crystal, symmetry, method, result
SrTeF6, "Fm-3m, cubic", PBEsol, unit cell volume (32 atoms) 719.0 Å³
half-Heusler ZrPtSn, -, r2SCAN, unit cell volume 259.7 Å³; number of atoms in the cell 12
ordered In0.5Al0.5P, "I-42d, tetragonal", HSE06, unit cell volume 365.9 Å³; number of atoms in the cell 16; volume per atom 22.87 Å³
InAl7N5P3, "Pm, monoclinic", LDA, unit cell volume (Z = 1) 223.1 Å³; volume per atom 13.94 Å³
ordered AlP0.625As0.375, "Pm, monoclinic", GFN1-xTB (tight binding), unit cell volume 342.7 Å³; number of atoms in the cell 16; volume per atom 21.42 Å³
AlSbO4, "Cmmm, orthorhombic", LDA, unit cell volume 120.9 Å³; number of atoms in the cell 12
WSI, "F-43m, cubic", HSE06+D3, unit cell volume 1046 Å³; number of formula units Z 16
CoPt2, "I41/amd, tetragonal", r2SCAN, unit cell volume (24 atoms) 340.3 Å³; volume per atom 14.18 Å³
TaO, R-3m, PET-MAD-S 1.6 (machine-learned potential), "unit cell volume (hexagonal axes, 6 atoms) 66.03 Å³; volume per atom 11.00 Å³"
AlV4S8, "F-43m, cubic", rVV10, unit cell volume (52 atoms) 915.7 Å³
ZrZnGa2, "P4/mmm, tetragonal", r2SCAN+SOC, unit cell volume (Z = 1) 66.06 Å³
NaSnAs, "P3m1, trigonal", vdW-DF, unit cell volume (3 atoms) 90.32 Å³; volume per atom 30.11 Å³
InSbPAs, "Pmm2, orthorhombic", PET-MAD-S 1.6 (machine-learned potential), unit cell volume (Z = 1) 96.53 Å³
Ta3Mo2Co, P4/mmm, EAM (force field), unit cell volume (6 atoms) 96.17 Å³
Nb2PdPtGe2, "Pmc21, orthorhombic", SG4, unit cell volume (12 atoms) 187.3 Å³; volume per atom 15.61 Å³
MgCdSeTe, "R3m, rhombohedral", PBEsol+D3(BJ), unit cell volume (hexagonal axes) 348.2 Å³; number of atoms in the cell 12
Sr3Zn2O4Cl2, "I4/mmm, tetragonal", r2SCAN, unit cell volume (Z = 2) 363.2 Å³
SeO2, P42/mbc, LDA, unit cell volume (24 atoms) 327.2 Å³
Pb3SnSeTe2S, Pmm2, r2SCAN, unit cell volume 248.7 Å³; number of atoms in the cell 8
LiSrBO3, "P21/c, monoclinic", rVV10, unit cell volume (24 atoms) 286.8 Å³
AuCuZn2Si2, "F222, orthorhombic", MACE-MPA-0 (machine-learned potential), unit cell volume (Z = 4) 376.9 Å³
ZrNi3, "Fmmm, orthorhombic", r2SCAN, unit cell volume 206.1 Å³; number of atoms in the cell 16
TaNbSb2O10, "Amm2, orthorhombic", WC, unit cell volume 471.9 Å³; number of formula units Z 2
Sc8Bi3SbS4, Fmm2, PET-OMAD-S (machine-learned potential), unit cell volume 1383 Å³; number of atoms in the cell 64